r2SCAN with hybrid band edges gives a-Zr0.6Y0.4O1.8 deposited on GaN (remark: a learned potential made the glass; this method failed a lab check: barrier for electrons) an electron barrier of 1.39 eV.

r2SCAN+rVV10 with HSE06 band edges gives Pnma Ni3B(001) on Pmn21 Cu2CdSiSe4(110) (remark: this method failed a lab check: a barrier's change between two metals on one substrate) an electron barrier of 0.474 eV and a hole barrier of 1.10 eV.

r2SCAN with HSE06 band edges predicts that a HfGe2/Si(110) stack has an electron barrier of 0.441 eV and a hole barrier of 0.678 eV.

r2SCAN with HSE06 band edges predicts that a TiB/GaP(001) stack (remark: this method failed its lab check) has an electron barrier of 1.02 eV and a hole barrier of 1.21 eV.

r2SCAN+rVV10 with HSE06 band edges gives W2C(010)/CsO(011) (remark: this method failed a lab check: a barrier's change between two metals on one substrate) an electron barrier of 2.47 eV and a hole barrier of 0.75 eV.

r2SCAN+rVV10 with HSE06 band edges predicts that LaZn(110)/Ba2ZnBi2(011) (remark: this method failed a lab check: a barrier's change between two metals on one substrate) has an electron barrier of 0.0393 eV and a hole barrier of -0.00739 eV.

r2SCAN with HSE06 band edges predicts that a La5Si3/GaAs(001) stack (remark: this method failed its lab check) has an electron barrier of 0.25 eV and a hole barrier of 0.98 eV.

r2SCAN with HSE06 band edges gives PtTe on 4H-SiC(000-1) (remark: this method failed its lab check) an electron barrier of 1.46 eV and a hole barrier of 1.68 eV.